DFT results

Within r²SCAN + SOC, n-type carriers in SbAs3Se6 (No. 11) (remark: The undoped crystal's own electrons and holes change the coefficient by 10 μV/K or more up to 10¹⁸ per cm³ at 600 K and up to 10¹⁹ at 900 K, and the second set's often at heavier doping and lower temperature too. Those values hang on the gap, and on giving electrons and holes the same relaxation time. r2SCAN usually makes a gap too narrow. HSE06 gives these bands a gap of 0.91 eV) is found to have a Seebeck coefficient α for a doping density of 1e+18/cm³ at 900 K of -252 μV/K, a Seebeck coefficient α for a doping density of 1e+19/cm³ at 900 K of -327 μV/K, a Seebeck coefficient α for a doping density of 1e+20/cm³ at 900 K of -168 μV/K and a Seebeck coefficient α for a doping density of 1e+21/cm³ at 900 K of -60 μV/K.